Simulation summary

1. TaRh₂Cu [P4/mmm]: GGA-PBEsol cell volume V (Z = 1) 55.28 Å³
2. yttrium orthoaluminate (YAlO₃) [R-3c]: SevenNet-0+D3(BJ) (machine-learned potential) cell volume V (hexagonal axes, 30 atoms) 305.6 Å³, volume per atom 10.19 Å³
3. MoCo₄Rh₂Ga [P4/mmm]: GGA-PBEsol cell volume V 95.44 Å³, number of formula units Z 1
4. tungsten oxytetrafluoride (WOF₄) [P-1]: r2SCAN+D4 cell volume V (12 atoms) 172.9 Å³